{"formula": "1T-titanium(IV) sulfide", "xc": "vdW-DF3-opt2", "exfoliation energy per unit area [meV/Å^2]": 26.0}